Simulation summary

We ran r2SCAN + spin-orbit coupling on conduction electrons in B2 ScRh (remark: The undoped crystal's own electrons and holes change the coefficient by 10 μV/K or more up to 10²¹ per cm³ at 300 K, up to 10²¹ at 600 K and up to 10²¹ at 900 K, and the second set's often at heavier doping and lower temperature too. Those values hang on the overlap, and on giving electrons and holes the same relaxation time) and found that its Seebeck coefficient at 900 K and a carrier concentration of 1e+18 cm⁻³ is -8 μV K⁻¹, its Seebeck coefficient at 900 K and a carrier concentration of 1e+19 cm⁻³ is -8 μV K⁻¹, its Seebeck coefficient at 900 K and a carrier concentration of 1e+20 cm⁻³ is -9 μV K⁻¹ and its Seebeck coefficient at 900 K and a carrier concentration of 1e+21 cm⁻³ is -15 μV K⁻¹.